formula & theory & remark & low-frequency dielectric constant \\
\hline
a-Al$_{0.69}$Hf$_{0.31}$O$_{1.2}$N$_{0.3}$ & r²SCAN & a learned potential made the glass & 13.466 \\